Calculated properties

| Crystal | Space group | Method | Result |
|---|---|---|---|
| BiSn4Sb5 | #139 | r²SCAN+rVV10 | cell volume 581.6 Å³; number of formula units Z 2 |
| SnO2 | #137 | SevenNet-l3i5+D3(BJ) (machine-learned potential) | volume of the conventional unit cell 69.86 Å³; number of atoms in the cell 6 |
| CeBa2O4 | #55 | r²SCAN | cell volume V (14 atoms) 259.7 Å³; volume per atom 18.55 Å³ |
| HMnO2 | P21/c | LDA | volume of the conventional unit cell 109.6 Å³; number of formula units Z 4 |